Mg2Au in Pnma, (100) surface, ending in Mg over Mg and Au
functional: DFT-r2SCAN
work function Φ: 3.47 eV